Simulation summary

[r2SCAN+SOC] Ti3La4O12 (space group R-3), positive charge carriers (holes): Seebeck coefficient at 900 K and a carrier concentration of 1e+18 cm⁻³ = 828 μV/K, Seebeck coefficient at 900 K and a carrier concentration of 1e+19 cm⁻³ = 630 μV/K, Seebeck coefficient at 900 K and a carrier concentration of 1e+20 cm⁻³ = 431 μV/K, Seebeck coefficient at 900 K and a carrier concentration of 1e+21 cm⁻³ = 235 μV/K
[HSE06+SOC] hemimorphite (Zn4Si2O7(OH)2·H2O), positive charge carriers (holes): Seebeck coefficient at 900 K and a carrier concentration of 1e+18 cm⁻³ = 842 μV/K, Seebeck coefficient at 900 K and a carrier concentration of 1e+19 cm⁻³ = 644 μV/K, Seebeck coefficient at 900 K and a carrier concentration of 1e+20 cm⁻³ = 445 μV/K, Seebeck coefficient at 900 K and a carrier concentration of 1e+21 cm⁻³ = 246 μV/K
[HSE06+SOC] pyrite-type nickel diarsenide, free carriers (electrons): Seebeck coefficient at 900 K and a carrier concentration of 1e+18 cm⁻³ = 53 μV/K, Seebeck coefficient at 900 K and a carrier concentration of 1e+19 cm⁻³ = 53 μV/K, Seebeck coefficient at 900 K and a carrier concentration of 1e+20 cm⁻³ = 50 μV/K, Seebeck coefficient at 900 K and a carrier concentration of 1e+21 cm⁻³ = 12 μV/K
[r2SCAN+SOC] InLaTe2 (space group Amm2), positive charge carriers (holes) (remark: The undoped crystal's own electrons and holes change the coefficient by 10 μV/K or more up to 10¹⁹ per cm³ at 600 K and up to 10²⁰ at 900 K, and the second set's often at heavier doping and lower temperature too. Those values, of which some even have their sign reversed, hang on the gap, and on giving electrons and holes the same relaxation time. r2SCAN usually makes a gap too narrow. HSE06 gives these bands a gap of 0.41 eV): Seebeck coefficient at 900 K and a carrier concentration of 1e+18 cm⁻³ = -37 μV/K, Seebeck coefficient at 900 K and a carrier concentration of 1e+19 cm⁻³ = 59 μV/K, Seebeck coefficient at 900 K and a carrier concentration of 1e+20 cm⁻³ = 178 μV/K, Seebeck coefficient at 900 K and a carrier concentration of 1e+21 cm⁻³ = 89 μV/K
[r2SCAN+SOC] KAuS2O8 (space group C2/c), free carriers (electrons) (remark: The electrons are so heavy that they may hop rather than move in bands, which the calculation assumes): Seebeck coefficient at 900 K and a carrier concentration of 1e+18 cm⁻³ = -809 μV/K, Seebeck coefficient at 900 K and a carrier concentration of 1e+19 cm⁻³ = -610 μV/K, Seebeck coefficient at 900 K and a carrier concentration of 1e+20 cm⁻³ = -411 μV/K, Seebeck coefficient at 900 K and a carrier concentration of 1e+21 cm⁻³ = -207 μV/K
[r2SCAN+SOC] Zn(N3)2 (space group C2), holes: Seebeck coefficient at 900 K and a carrier concentration of 1e+18 cm⁻³ = 796 μV/K, Seebeck coefficient at 900 K and a carrier concentration of 1e+19 cm⁻³ = 598 μV/K, Seebeck coefficient at 900 K and a carrier concentration of 1e+20 cm⁻³ = 401 μV/K, Seebeck coefficient at 900 K and a carrier concentration of 1e+21 cm⁻³ = 214 μV/K
[HSE06+SOC] aluminum orthoniobate (space group Pbcn), positive charge carriers (holes): Seebeck coefficient at 900 K and a carrier concentration of 1e+18 cm⁻³ = 802 μV/K, Seebeck coefficient at 900 K and a carrier concentration of 1e+19 cm⁻³ = 604 μV/K, Seebeck coefficient at 900 K and a carrier concentration of 1e+20 cm⁻³ = 407 μV/K, Seebeck coefficient at 900 K and a carrier concentration of 1e+21 cm⁻³ = 218 μV/K
[r2SCAN+SOC] Sc2Cu2Ba3O5S2 (space group I4/mmm), free carriers (electrons): Seebeck coefficient at 900 K and a carrier concentration of 1e+18 cm⁻³ = -548 μV/K, Seebeck coefficient at 900 K and a carrier concentration of 1e+19 cm⁻³ = -351 μV/K, Seebeck coefficient at 900 K and a carrier concentration of 1e+20 cm⁻³ = -163 μV/K